Task: estimate the r²SCAN, without spin-orbit coupling, over all directions result for Ba$_2$ZnTeO$_6$ in C2/m, #12.
Answer: conduction-band effective mass 0.41 m_e

Task: estimate the r²SCAN result for Na6CuF8 in I4/mmm.
Answer: conduction-band effective mass 17.00 m_e

Task: estimate the WC result for Pb5SnTe6 in C2/m (remark: doubtful).
Answer: conduction-band effective mass 0.12 m_e

Task: estimate the GGA-PBEsol result for 2H-strontium nickelate (at 6 GPa).
Answer: conduction-band effective mass 1.12 m_e